DFT results

r2SCAN with spin–orbit coupling gives holes in rhombohedral In4MgCaS8 in R3m (remark: The undoped crystal's own electrons and holes change the coefficient by 10 μV/K or more up to 10¹⁸ per cm³ at 900 K, and the second set's often at heavier doping and lower temperature too. Those values hang on the gap, and on giving electrons and holes the same relaxation time. r2SCAN usually makes a gap too narrow. HSE06 gives these bands a gap of 1.52 eV) a Seebeck coefficient at 900 K (doping 1e+18 per cm³) of 516 μV/K, a Seebeck coefficient at 900 K (doping 1e+19 per cm³) of 647 μV/K, a Seebeck coefficient at 900 K (doping 1e+20 per cm³) of 453 μV/K and a Seebeck coefficient at 900 K (doping 1e+21 per cm³) of 260 μV/K.

HSE06 with spin–orbit coupling gives holes in monoclinic CdCu2SiTeS3 in Cm a Seebeck coefficient at 900 K (doping 1e+18 per cm³) of 733 μV/K, a Seebeck coefficient at 900 K (doping 1e+19 per cm³) of 535 μV/K, a Seebeck coefficient at 900 K (doping 1e+20 per cm³) of 338 μV/K and a Seebeck coefficient at 900 K (doping 1e+21 per cm³) of 153 μV/K.

HSE06 with spin–orbit coupling gives electrons in KBe2(BO3)F2 in R-3c a Seebeck coefficient at 900 K (doping 1e+18 per cm³) of -570 μV/K, a Seebeck coefficient at 900 K (doping 1e+19 per cm³) of -373 μV/K and a Seebeck coefficient at 900 K (doping 1e+20 per cm³) of -187 μV/K.

r2SCAN with spin–orbit coupling gives electrons in AgCdInS3 in Cm (remark: The undoped crystal's own electrons and holes change the coefficient by 10 μV/K or more up to 10¹⁸ per cm³ at 900 K, and the second set's often at heavier doping and lower temperature too. Those values hang on the gap, and on giving electrons and holes the same relaxation time. r2SCAN usually makes a gap too narrow. HSE06 gives these bands a gap of 1.25 eV) a Seebeck coefficient at 900 K (doping 1e+18 per cm³) of -270 μV/K, a Seebeck coefficient at 900 K (doping 1e+19 per cm³) of -207 μV/K and a Seebeck coefficient at 900 K (doping 1e+20 per cm³) of -79 μV/K.

r2SCAN with spin–orbit coupling predicts that holes in BaPtGe in P213 (remark: The undoped crystal's own electrons and holes change the coefficient by 10 μV/K or more up to 10²¹ per cm³ at 300 K, up to 10²¹ at 600 K and up to 10²¹ at 900 K, and the second set's often at heavier doping and lower temperature too. Those values hang on the overlap, and on giving electrons and holes the same relaxation time. HSE06 gives these bands no gap) has a Seebeck coefficient at 900 K (doping 1e+18 per cm³) of 16 μV/K, a Seebeck coefficient at 900 K (doping 1e+19 per cm³) of 16 μV/K, a Seebeck coefficient at 900 K (doping 1e+20 per cm³) of 16 μV/K and a Seebeck coefficient at 900 K (doping 1e+21 per cm³) of 19 μV/K.

r2SCAN with spin–orbit coupling predicts that holes in orthorhombic Ga5As3S3 in Pmm2 has a Seebeck coefficient at 900 K (doping 1e+18 per cm³) of 554 μV/K, a Seebeck coefficient at 900 K (doping 1e+19 per cm³) of 356 μV/K, a Seebeck coefficient at 900 K (doping 1e+20 per cm³) of 169 μV/K and a Seebeck coefficient at 900 K (doping 1e+21 per cm³) of 74 μV/K.

HSE06 with spin–orbit coupling gives electrons in CaLu2O4 in Fd-3m a Seebeck coefficient at 900 K (doping 1e+18 per cm³) of -523 μV/K, a Seebeck coefficient at 900 K (doping 1e+19 per cm³) of -327 μV/K and a Seebeck coefficient at 900 K (doping 1e+20 per cm³) of -148 μV/K.

HSE06 with spin–orbit coupling gives electron transport in monoclinic BiTeSe3 in P21/m a Seebeck coefficient at 900 K (doping 1e+18 per cm³) of -3 μV/K, a Seebeck coefficient at 900 K (doping 1e+19 per cm³) of -3 μV/K, a Seebeck coefficient at 900 K (doping 1e+20 per cm³) of -3 μV/K and a Seebeck coefficient at 900 K (doping 1e+21 per cm³) of -4 μV/K.

r2SCAN with spin–orbit coupling gives electron transport in monoclinic TaGaO4 in C2/m a Seebeck coefficient at 900 K (doping 1e+18 per cm³) of -783 μV/K, a Seebeck coefficient at 900 K (doping 1e+19 per cm³) of -584 μV/K, a Seebeck coefficient at 900 K (doping 1e+20 per cm³) of -386 μV/K and a Seebeck coefficient at 900 K (doping 1e+21 per cm³) of -190 μV/K.

r2SCAN with spin–orbit coupling gives electron transport in cubic IrBaP in P213 (remark: The undoped crystal's own electrons and holes change the coefficient by 10 μV/K or more up to 10²¹ per cm³ at 300 K, up to 10²¹ at 600 K and up to 10²¹ at 900 K, and the second set's often at heavier doping and lower temperature too. Those values, of which some even have their sign reversed, hang on the overlap, and on giving electrons and holes the same relaxation time. r2SCAN can close a real gap. HSE06 gives these bands no gap) a Seebeck coefficient at 900 K (doping 1e+18 per cm³) of 3 μV/K, a Seebeck coefficient at 900 K (doping 1e+19 per cm³) of 3 μV/K, a Seebeck coefficient at 900 K (doping 1e+20 per cm³) of 2 μV/K and a Seebeck coefficient at 900 K (doping 1e+21 per cm³) of -3 μV/K.

r2SCAN with spin–orbit coupling predicts that electron transport in γ-NiZrH3 (remark: The undoped crystal's own electrons and holes change the coefficient by 10 μV/K or more up to 10²¹ per cm³ at 300 K, up to 10²¹ at 600 K and up to 10²¹ at 900 K, and the second set's often at heavier doping and lower temperature too. Those values, of which some even have their sign reversed, hang on the overlap, and on giving electrons and holes the same relaxation time. r2SCAN can close a real gap) has a Seebeck coefficient at 900 K (doping 1e+18 per cm³) of 4 μV/K, a Seebeck coefficient at 900 K (doping 1e+19 per cm³) of 4 μV/K, a Seebeck coefficient at 900 K (doping 1e+20 per cm³) of 4 μV/K and a Seebeck coefficient at 900 K (doping 1e+21 per cm³) of 4 μV/K.

r2SCAN with spin–orbit coupling gives holes in wurtzite-stannite ZnCu2SiSe4 (remark: The undoped crystal's own electrons and holes change the coefficient by 10 μV/K or more up to 10¹⁸ per cm³ at 900 K, and the second set's often at heavier doping and lower temperature too. Those values hang on the gap, and on giving electrons and holes the same relaxation time. r2SCAN usually makes a gap too narrow. HSE06 gives these bands a gap of 1.64 eV) a Seebeck coefficient at 900 K (doping 1e+18 per cm³) of 560 μV/K, a Seebeck coefficient at 900 K (doping 1e+19 per cm³) of 480 μV/K, a Seebeck coefficient at 900 K (doping 1e+20 per cm³) of 293 μV/K and a Seebeck coefficient at 900 K (doping 1e+21 per cm³) of 146 μV/K.

r2SCAN with spin–orbit coupling gives electron transport in rhombohedral SrNb2O11P2 in R-3m a Seebeck coefficient at 900 K (doping 1e+18 per cm³) of -780 μV/K, a Seebeck coefficient at 900 K (doping 1e+19 per cm³) of -582 μV/K, a Seebeck coefficient at 900 K (doping 1e+20 per cm³) of -388 μV/K and a Seebeck coefficient at 900 K (doping 1e+21 per cm³) of -211 μV/K.

HSE06 with spin–orbit coupling predicts that electron transport in tetragonal Pb2CsCl5 in I4/mcm has a Seebeck coefficient at 900 K (doping 1e+18 per cm³) of -710 μV/K, a Seebeck coefficient at 900 K (doping 1e+19 per cm³) of -512 μV/K, a Seebeck coefficient at 900 K (doping 1e+20 per cm³) of -317 μV/K and a Seebeck coefficient at 900 K (doping 1e+21 per cm³) of -140 μV/K.

HSE06 with spin–orbit coupling gives electrons in CdZnGe2P4 in I-4 a Seebeck coefficient at 900 K (doping 1e+18 per cm³) of -624 μV/K, a Seebeck coefficient at 900 K (doping 1e+19 per cm³) of -428 μV/K, a Seebeck coefficient at 900 K (doping 1e+20 per cm³) of -252 μV/K and a Seebeck coefficient at 900 K (doping 1e+21 per cm³) of -130 μV/K.

r2SCAN with spin–orbit coupling gives electrons in SrLaAlS4 in P21/m a Seebeck coefficient at 900 K (doping 1e+18 per cm³) of -584 μV/K, a Seebeck coefficient at 900 K (doping 1e+19 per cm³) of -386 μV/K, a Seebeck coefficient at 900 K (doping 1e+20 per cm³) of -197 μV/K and a Seebeck coefficient at 900 K (doping 1e+21 per cm³) of -52 μV/K.

r2SCAN with spin–orbit coupling predicts that holes in tetragonal ordered MgSe0.5S0.5 in P-4m2 has a Seebeck coefficient at 900 K (doping 1e+18 per cm³) of 823 μV/K, a Seebeck coefficient at 900 K (doping 1e+19 per cm³) of 624 μV/K, a Seebeck coefficient at 900 K (doping 1e+20 per cm³) of 427 μV/K and a Seebeck coefficient at 900 K (doping 1e+21 per cm³) of 233 μV/K.

HSE06 with spin–orbit coupling gives electron transport in trigonal Ac2O3 in P-3m1 a Seebeck coefficient at 900 K (doping 1e+18 per cm³) of -565 μV/K, a Seebeck coefficient at 900 K (doping 1e+19 per cm³) of -373 μV/K, a Seebeck coefficient at 900 K (doping 1e+20 per cm³) of -224 μV/K and a Seebeck coefficient at 900 K (doping 1e+21 per cm³) of -145 μV/K.

HSE06 with spin–orbit coupling predicts that holes in monoclinic In3AsTe3 in Cm has a Seebeck coefficient at 900 K (doping 1e+18 per cm³) of -106 μV/K, a Seebeck coefficient at 900 K (doping 1e+19 per cm³) of 287 μV/K, a Seebeck coefficient at 900 K (doping 1e+20 per cm³) of 230 μV/K and a Seebeck coefficient at 900 K (doping 1e+21 per cm³) of 66 μV/K.

r2SCAN with spin–orbit coupling predicts that electron transport in triclinic V2Mg2O7 in P-1 (remark: The electrons are so heavy that they may hop rather than move in bands, which the calculation assumes) has a Seebeck coefficient at 900 K (doping 1e+18 per cm³) of -831 μV/K, a Seebeck coefficient at 900 K (doping 1e+19 per cm³) of -632 μV/K, a Seebeck coefficient at 900 K (doping 1e+20 per cm³) of -434 μV/K and a Seebeck coefficient at 900 K (doping 1e+21 per cm³) of -236 μV/K.

r2SCAN with spin–orbit coupling gives electron transport in cubic perovskite MgKH3 a Seebeck coefficient at 900 K (doping 1e+18 per cm³) of -509 μV/K, a Seebeck coefficient at 900 K (doping 1e+19 per cm³) of -313 μV/K and a Seebeck coefficient at 900 K (doping 1e+20 per cm³) of -136 μV/K.

r2SCAN with spin–orbit coupling gives electron transport in orthorhombic InYBa2Se5 in Cmc21 a Seebeck coefficient at 900 K (doping 1e+18 per cm³) of -500 μV/K, a Seebeck coefficient at 900 K (doping 1e+19 per cm³) of -306 μV/K and a Seebeck coefficient at 900 K (doping 1e+20 per cm³) of -142 μV/K.

HSE06 with spin–orbit coupling gives electron transport in tetragonal ordered Ba0.75Sr0.25TiO3 in I4mm a Seebeck coefficient at 900 K (doping 1e+18 per cm³) of -666 μV/K, a Seebeck coefficient at 900 K (doping 1e+19 per cm³) of -468 μV/K, a Seebeck coefficient at 900 K (doping 1e+20 per cm³) of -274 μV/K and a Seebeck coefficient at 900 K (doping 1e+21 per cm³) of -107 μV/K.

r2SCAN with spin–orbit coupling gives holes in rhombohedral TeSe2 in R-3m (remark: The undoped crystal's own electrons and holes change the coefficient by 10 μV/K or more up to 10¹⁹ per cm³ at 300 K, up to 10²⁰ at 600 K and up to 10²⁰ at 900 K, and the second set's often at heavier doping and lower temperature too. Those values, of which some even have their sign reversed, hang on the gap, and on giving electrons and holes the same relaxation time. r2SCAN usually makes a gap too narrow. HSE06 gives these bands a gap of 0.25 eV) a Seebeck coefficient at 900 K (doping 1e+18 per cm³) of 3 μV/K, a Seebeck coefficient at 900 K (doping 1e+19 per cm³) of 45 μV/K, a Seebeck coefficient at 900 K (doping 1e+20 per cm³) of 281 μV/K and a Seebeck coefficient at 900 K (doping 1e+21 per cm³) of 202 μV/K.

r2SCAN with spin–orbit coupling gives electron transport in monoclinic GaBa2SbO in P21/m (remark: The undoped crystal's own electrons and holes change the coefficient by 10 μV/K or more up to 10¹⁸ per cm³ at 600 K and up to 10¹⁹ at 900 K, and the second set's often at heavier doping and lower temperature too. Those values hang on the gap, and on giving electrons and holes the same relaxation time. r2SCAN usually makes a gap too narrow. HSE06 gives these bands a gap of 0.51 eV) a Seebeck coefficient at 900 K (doping 1e+18 per cm³) of -112 μV/K, a Seebeck coefficient at 900 K (doping 1e+19 per cm³) of -202 μV/K, a Seebeck coefficient at 900 K (doping 1e+20 per cm³) of -171 μV/K and a Seebeck coefficient at 900 K (doping 1e+21 per cm³) of -104 μV/K.

r2SCAN+U with spin–orbit coupling gives holes in cubic NbCoSr2O6 in Fm-3m a Seebeck coefficient at 900 K (doping 1e+18 per cm³) of 926 μV/K, a Seebeck coefficient at 900 K (doping 1e+19 per cm³) of 727 μV/K, a Seebeck coefficient at 900 K (doping 1e+20 per cm³) of 529 μV/K and a Seebeck coefficient at 900 K (doping 1e+21 per cm³) of 330 μV/K.

r2SCAN with spin–orbit coupling gives electron transport in hexagonal Ga2Yb in P63/mmc (remark: The undoped crystal's own electrons and holes change the coefficient by 10 μV/K or more up to 10²¹ per cm³ at 300 K, up to 10²¹ at 600 K and up to 10²¹ at 900 K, and the second set's often at heavier doping and lower temperature too. Those values hang on the overlap, and on giving electrons and holes the same relaxation time. r2SCAN can close a real gap) a Seebeck coefficient at 900 K (doping 1e+18 per cm³) of -72 μV/K, a Seebeck coefficient at 900 K (doping 1e+19 per cm³) of -72 μV/K, a Seebeck coefficient at 900 K (doping 1e+20 per cm³) of -71 μV/K and a Seebeck coefficient at 900 K (doping 1e+21 per cm³) of -66 μV/K.

HSE06 with spin–orbit coupling predicts that electrons in Pd2OF2 in I41/amd has a Seebeck coefficient at 900 K (doping 1e+18 per cm³) of -795 μV/K, a Seebeck coefficient at 900 K (doping 1e+19 per cm³) of -597 μV/K, a Seebeck coefficient at 900 K (doping 1e+20 per cm³) of -398 μV/K and a Seebeck coefficient at 900 K (doping 1e+21 per cm³) of -196 μV/K.

r2SCAN with spin–orbit coupling gives electron transport in rhombohedral Y6SeO12 in R-3 a Seebeck coefficient at 900 K (doping 1e+18 per cm³) of -656 μV/K, a Seebeck coefficient at 900 K (doping 1e+19 per cm³) of -459 μV/K, a Seebeck coefficient at 900 K (doping 1e+20 per cm³) of -265 μV/K and a Seebeck coefficient at 900 K (doping 1e+21 per cm³) of -100 μV/K.

HSE06 with spin–orbit coupling gives holes in rhombohedral InScS2 in R3m a Seebeck coefficient at 900 K (doping 1e+18 per cm³) of 417 μV/K, a Seebeck coefficient at 900 K (doping 1e+19 per cm³) of 326 μV/K and a Seebeck coefficient at 900 K (doping 1e+20 per cm³) of 148 μV/K.

HSE06 with spin–orbit coupling gives electron transport in tetragonal ordered CaMgGe0.5Si0.5 in P4mm a Seebeck coefficient at 900 K (doping 1e+18 per cm³) of 31 μV/K, a Seebeck coefficient at 900 K (doping 1e+19 per cm³) of -101 μV/K, a Seebeck coefficient at 900 K (doping 1e+20 per cm³) of -272 μV/K and a Seebeck coefficient at 900 K (doping 1e+21 per cm³) of -128 μV/K.

r2SCAN with spin–orbit coupling gives electron transport in orthorhombic Bi2O6Se in Ccce a Seebeck coefficient at 900 K (doping 1e+18 per cm³) of -578 μV/K, a Seebeck coefficient at 900 K (doping 1e+19 per cm³) of -381 μV/K, a Seebeck coefficient at 900 K (doping 1e+20 per cm³) of -193 μV/K and a Seebeck coefficient at 900 K (doping 1e+21 per cm³) of -51 μV/K.